First-principles data

- orthorhombic O2 Sr1 Zn1 (100) in Pnma, film thickness 5.8 Å: r2SCAN (remark: doubtful: the cells may differ in a second way, such as a distortion that only some of them made, so their differences needn't come from the stated change) surface electron affinity 3.26 eV
- monoclinic Cu1 Hf2 Si1 in P2₁/m: r2SCAN imaginary part of the interband dielectric function at 3 eV 9.3, imaginary part of the interband dielectric function at 5 eV 8.6
- monoclinic B4 Ba2 Se13 in P2₁/c, missing boron atom, 4e (0.48, 0.73, 0.4): HSE06 (remark: further charges may be stable) (+1/0) donor level above the valence band 0.69 eV, (+1/0) donor level below the conduction band 1.55 eV, (0/-1) acceptor level above the valence band 1.04 eV, (0/-1) acceptor level below the conduction band 1.21 eV, (-1/-2) double acceptor level above the valence band 1.83 eV, (-1/-2) double acceptor level below the conduction band 0.42 eV
- TiMo5 in Cmmm: PBEsol elastic Debye temperature θD 457.6 K
- orthorhombic Bi1 Cu1 O3 in Pnma, electron transport: r2SCAN + SOC (remark: The undoped crystal's own electrons and holes change the coefficient by 10 μV/K or more up to 10¹⁸ per cm³ at 600 K and up to 10¹⁹ at 900 K, and the second set's often at heavier doping and lower temperature too. Those values hang on the gap, and on giving electrons and holes the same relaxation time. r2SCAN usually makes a gap too narrow) thermoelectric power at 600 K and a carrier density of 1e+18 cm⁻³ -627 μV/K, thermoelectric power at 600 K and a carrier density of 1e+19 cm⁻³ -572 μV/K, thermoelectric power at 600 K and a carrier density of 1e+20 cm⁻³ -376 μV/K, thermoelectric power at 600 K and a carrier density of 1e+21 cm⁻³ -182 μV/K
- orthorhombic K2 O6 S3 in Pnma: r2SCAN εs 5.6; vs measured: static permittivity 5.7 (293 K, at 1.8 MHz)
- Cr(IO3)(SeO3) in P3, (10-11) surface: r2SCAN+U (remark: may be polar) E_surf 0.70 J/m²
- monoclinic Al2 Ba2 Ga1 in C2/m: r2SCAN 44 component of the elastic stiffness tensor in Voigt notation 27.8 GPa, 55 component of the elastic stiffness tensor in Voigt notation 23.3 GPa, 66 component of the elastic stiffness tensor in Voigt notation 15.1 GPa, 15 component of the elastic stiffness tensor in Voigt notation -1.5 GPa, 25 component of the elastic stiffness tensor in Voigt notation -0.9 GPa, 35 component of the elastic stiffness tensor in Voigt notation -7.3 GPa
- KAgTcBr6 in P-31c: r2SCAN+rVV10 CBM effective mass 6.50 m_0
- monoclinic Pu2 S6 Tl3 Zr1 in C2/m: r2SCAN+rVV10 number of 4d electrons per zirconium atom in filled states 2.6, number of 3p electrons per sulfur atom in filled states 4.5, mean energy of the filled sulfur 3p states measured from the Fermi level -4.01 eV
- orthorhombic Ag1 Se2 Tm1 in P2₁2₁2₁, interstitial selenium: HSE06 (remark: 4f levels left out) (0/-2) transition level above the valence band 1.33 eV, (0/-2) transition level below the conduction band 0.72 eV
- Er3NiSi3 in C2/m: r2SCAN orbital-resolved DOS at EF for Er 5d (eV⁻¹ per Er atom) 0.74, orbital-resolved DOS at EF for Ni 3d (eV⁻¹ per Ni atom) 0.54, orbital-resolved DOS at EF for Si 3p (eV⁻¹ per Si atom) 0.25
- NaBiSn2O6 in Cmm2: mBJ CBM effective mass 0.37 m_0
- antiperovskite Ti₃InN, +1% equibiaxial strain in (001): r2SCAN strain-induced change in total energy -1.342 meV atom⁻¹, average in-plane stress (tensile positive) -0.113 GPa
- monoclinic Al2 Ca3 Ga1 Ge3 K1 O14 in Cm: r2SCAN+rVV10 energy above the lowest-energy combination of other phases 69 meV atom⁻¹
- hexagonal Al1 Mn6 Sn5 Zr1 in P6̄m2: r2SCAN total magnetic moment per atom 0.00 μB per atom